Co4Al3Si (R3), +5.4% shear strain between [1-100] and [0001] by HSE06 => DOS within ~0.2 eV of EF 0.421 states/eV per atom, strain energy Es 11.44 meV/atom, stress in shear 6.106 GPa
Rh4Pd2Sn2B (I4/mmm) by r2SCAN => per-atom electron population of the occupied Rh(4d) states 8.4, occupied Rh 4d band centre relative to EF -2.42 eV, per-atom electron population of the occupied Pd(4d) states 9.2, occupied Pd 4d band centre relative to EF -3.40 eV, per-atom electron population of the occupied Sn(5s) states 1.4, occupied Sn 5s band centre relative to EF -7.92 eV